{"compound": "Ga2SeS", "space_group": "P-3m1", "system": "two-dimensional (2D) nanosheet, 3 layers", "method": "PBE+D3(BJ)", "energy of cleavage [J m⁻²]": 0.31}
{"compound": "SiC", "space_group": "P-6m2", "system": "two-dimensional (2D) nanosheet, 4 layers", "method": "rev-vdW-DF2", "energy of cleavage [J m⁻²]": 0.47}
{"compound": "ZrSnS4", "space_group": "P2/m", "system": "sheet, 2 layers", "method": "r²SCAN+rVV10", "energy of cleavage [J m⁻²]": 0.28}
{"compound": "tetragonal SnO", "system": "two-dimensional (2D) nanosheet, 2 layers", "method": "LDA", "energy of cleavage [J m⁻²]": 0.61}
{"compound": "SnPbSe2Te", "space_group": "R3m", "system": "two-dimensional (2D) nanosheet, 2 layers", "method": "rVV10", "energy of cleavage [J m⁻²]": 0.53}
{"compound": "TiSnSSe3", "space_group": "Cm", "system": "sheet, 2 layers", "method": "PBE+D3(BJ)", "energy of cleavage [J m⁻²]": 0.38}
{"compound": "VTiTe4", "space_group": "P2/m", "system": "two-dimensional (2D) nanosheet, 1 layer", "method": "rVV10", "energy of cleavage [J m⁻²]": 0.47}
{"compound": "InS", "space_group": "P6_3/mmc", "system": "two-dimensional (2D) nanosheet, 4 layers", "method": "PET-MAD-S 1.6+D3(BJ) (machine-learned potential)", "energy of cleavage [J m⁻²]": 0.32}
{"compound": "2H ε-GaSe", "system": "two-dimensional (2D) nanosheet, 2 layers", "method": "MACE-MPA-0+D3(BJ) (machine-learned potential)", "energy of cleavage [J m⁻²]": 0.34}
{"compound": "ZrSSe", "space_group": "P3m1", "system": "sheet, 2 layers", "method": "PBE+D3(BJ)", "energy of cleavage [J m⁻²]": 0.45}
{"compound": "CdCl2-type MgCl2", "system": "two-dimensional (2D) nanosheet, 4 layers", "method": "LDA", "energy of cleavage [J m⁻²]": 0.20}
{"compound": "CoC2N2S2", "space_group": "C2/m", "system": "sheet, 1 layer", "method": "LDA", "energy of cleavage [J m⁻²]": 0.19}
{"compound": "AgBiOCl2", "space_group": "Cmcm", "system": "sheet, 2 layers", "method": "r²SCAN+D3(BJ)", "energy of cleavage [J m⁻²]": 0.87}
{"compound": "epsilon-InSe", "system": "two-dimensional (2D) nanosheet, 3 layers", "method": "PBE+D3(BJ)", "energy of cleavage [J m⁻²]": 0.31}
{"compound": "Sn4S7Se", "space_group": "Pm", "system": "two-dimensional (2D) nanosheet, 2 layers", "method": "PBE+D3(BJ)", "energy of cleavage [J m⁻²]": 0.35}
{"compound": "In2SeS", "space_group": "Cm", "system": "two-dimensional (2D) nanosheet, 1 layer", "method": "PBE+D3(BJ)", "energy of cleavage [J m⁻²]": 0.30}
{"compound": "In4TeSeS2", "space_group": "Pm", "system": "sheet, 1 layer", "method": "r²SCAN+D3(BJ)", "energy of cleavage [J m⁻²]": 0.24}
{"compound": "MoWS2Te2", "space_group": "Cm", "system": "two-dimensional (2D) nanosheet, 1 layer", "method": "r²SCAN+D3(BJ)", "energy of cleavage [J m⁻²]": 0.54}
{"compound": "LaOI", "space_group": "P4/nmm", "system": "two-dimensional (2D) nanosheet, 2 layers", "method": "PET-OMAD-S+D3(BJ) (machine-learned potential)", "energy of cleavage [J m⁻²]": 0.53}
{"compound": "VS2", "space_group": "P-3m1", "system": "two-dimensional (2D) nanosheet, 2 layers", "method": "LDA", "energy of cleavage [J m⁻²]": 0.32}
{"compound": "HfTe2", "space_group": "P6_3mc", "system": "two-dimensional (2D) nanosheet, 2 layers", "method": "PBE+D3(BJ)", "energy of cleavage [J m⁻²]": 0.48}
{"compound": "Zr3HfSe8", "space_group": "P-3m1", "system": "two-dimensional (2D) nanosheet, 2 layers", "method": "PET-OMAD-S+D3(BJ) (machine-learned potential)", "energy of cleavage [J m⁻²]": 0.78}
{"compound": "2H-TaS2", "space_group": "P6_3/mmc", "system": "two-dimensional (2D) nanosheet, 3 layers", "method": "PBE+D3(BJ)", "energy of cleavage [J m⁻²]": 0.59}
{"compound": "MoSTe", "space_group": "Cm", "system": "sheet, 1 layer", "method": "LDA", "energy of cleavage [J m⁻²]": 0.25}
{"compound": "GaNbS2Se2", "space_group": "Pm", "system": "sheet, 2 layers", "method": "PBE+D3(BJ)", "energy of cleavage [J m⁻²]": 0.43}
{"compound": "TaSe2", "space_group": "P63/mmc", "system": "sheet, 2 layers", "method": "PBE+D3(BJ)", "energy of cleavage [J m⁻²]": 0.57}
{"compound": "SnCuO2", "space_group": "P4mm", "system": "two-dimensional (2D) nanosheet, 2 layers", "method": "LDA", "remark": "doubtful", "energy of cleavage [J m⁻²]": 0.28}
{"compound": "1T-HfSe2", "system": "two-dimensional (2D) nanosheet, 4 layers", "method": "PET-OMat-S+D3(BJ) (machine-learned potential)", "energy of cleavage [J m⁻²]": 0.45}
{"compound": "alpha-PtO2", "space_group": "P-3m1", "system": "two-dimensional (2D) nanosheet, 1 layer", "method": "vdW-DF-C09", "energy of cleavage [J m⁻²]": 0.64}
{"compound": "rhombohedral Bi2Se3", "system": "two-dimensional (2D) nanosheet, 2 layers", "method": "LDA", "energy of cleavage [J m⁻²]": 0.29}
{"compound": "3R-MoSe2", "space_group": "R3m", "system": "sheet, 2 layers", "method": "LDA", "energy of cleavage [J m⁻²]": 0.23}
{"compound": "NbO2", "space_group": "P63/mmc", "system": "sheet, 2 layers", "method": "PBE+D3(BJ)", "energy of cleavage [J m⁻²]": 0.47}